Ti₁₁CrAl₆N₆ (titanium chromium aluminum nitride) (P31m), (11-21)-oriented surface by DFT (r2SCAN) → E_surf 2.02 J/m^2
KNbMoO₆ (potassium niobium molybdenum oxide) (P4₁), (120)-oriented surface by r2SCAN+rVV10 (remark: perhaps lowered by a distortion) → E_surf 0.76 J/m^2
ordered Cd₀.₄Zn₀.₆S₀.₂Se₀.₈ (C2), (100)-oriented surface, 4.6 Å thick by PET-OMAD-S (machine-learned potential) → E_surf 0.61 J/m^2
hexagonal-diamond Ge (P6₃/mmc), (10-11)-oriented surface by DFT (r2SCAN) → E_surf 1.13 J/m^2; vs experiment: Ge (Fd-3m): surface energy = 1.06 J/m² ({111} implied)